Simulation summary

compound  symmetry  case  theory  remark  result  observed
sulfur (S)  P2/c, No. 13  no spin  r2SCAN+rVV10  -  density 1.87 g/cm³; cohesive energy 3.05 eV/atom  S (Fddd): cohesive energy 277 kJ/mol (enthalpy of atomisation); S (octahedral (orthorhombic), Fddd): density 2.07 g/cm³ (273 K)
cesium potassium copper arsenide CsK2Cu3As2  R-3m, No. 166  -  r2SCAN  -  density 4.40 g/cm³; energy above competing phases -19 meV/atom; cohesive energy 2.88 eV/atom  -
intermetallic MoRu2Cu  Cmcm, No. 63  -  r2SCAN  -  density 11.12 g/cm³; cohesive energy 5.44 eV/atom; states at Fermi level 0.75 per eV per atom  -
Tl2SeS  Fmmm  -  r2SCAN+rVV10  -  density 7.96 g/cm³; energy above competing phases 4 meV/atom; cohesive energy 2.97 eV/atom  -
barium strontium indium selenide BaSrIn2Se5  Cmc2_1, No. 36  -  r2SCAN  -  density 5.44 g/cm³; energy above competing phases 55 meV/atom; cohesive energy 3.82 eV/atom  -
amorphous Ti49W51  -  -  r2SCAN  a learned potential made the glass; some cells are partly ordered  density 11.7 g/cm³  -
intermetallic Mn5Fe2  C2/m, No. 12  -  r2SCAN  -  density 6.87 g/cm³; cohesive energy 3.56 eV/atom; states at Fermi level 0.448 per eV per atom  -
TaNi6In  P-6m2  -  r2SCAN  -  density 11.01 g/cm³; mean distance to the nearest neighbour 2.507 Å; lattice constant a 5.186 Å; lattice constant c 4.197 Å; mean distance from the In site to its 12 nearest neighbours 2.611 Å  -
hexagonal InNi2  P6_3/mmc, No. 194  -  r2SCAN  -  density 9.45 g/cm³  -
Ga5RuO4  P21/m  -  r2SCAN  -  density 7.14 g/cm³; energy above competing phases 93 meV/atom; cohesive energy 4.62 eV/atom; states at Fermi level 0.07 per eV per atom  -
indium titanium vanadium nitride In2Ti4V2N5  P-3m1, No. 164  -  r2SCAN  -  density 6.51 g/cm³; energy above competing phases 36 meV/atom; cohesive energy 5.78 eV/atom; states at Fermi level 0.29 per eV per atom  -
molybdenum tungsten silicide Mo2WSi6  C222, No. 21  -  r2SCAN  -  density 7.543 g/cm³; mean distance to the nearest neighbour 2.555 Å; lattice constant a 4.584 Å; lattice constant b 7.935 Å; lattice constant c 6.587 Å; mean distance from the Mo site to its 10 nearest neighbours 2.614 Å  -
Lu5Ge3C  P63/mcm  -  r2SCAN  -  density 9.95 g/cm³  -
cesium rubidium bismuth telluride Cs2RbBiTe3  P2_13, No. 198  -  r2SCAN+rVV10  -  density 4.72 g/cm³; energy above competing phases -3 meV/atom; cohesive energy 2.76 eV/atom  -
intermetallic Nb2CrMn  Fm-3m, No. 225  -1% uniaxial strain along [001]  r2SCAN  -  density 8.467 g/cm³; mean distance to the nearest neighbour 2.652 Å; shortest distance from Cr to its first shell of neighbours 2.652 Å; longest distance from Cr to its first shell of neighbours 2.652 Å; mean transverse strain 0.244 %  -
amorphous Ta47Si25La19Hf9 oxide  -  -  r2SCAN+rVV10  a learned potential made the glass  density 6.215 g/cm³; Young's modulus 74.640 GPa; mean coordination of the cations 5.481; mean bond length 2.042 Å; formation energy -3.206 eV/atom  -